DFT results

With GW (G0W0@HSE06), we obtain for BaBiSe2F (#129) a calculated band gap of 1.33 eV.
With r2SCAN, we obtain for TiFeBe4 (#65) a calculated band gap of 0.00 eV.
Calculations on Na3LuTiO5 (#12) with HSE06 yield a calculated band gap of 4.64 eV.
Calculations on Cs2SrTa2O7 (#166) with HSE06 yield a calculated band gap of 5.33 eV.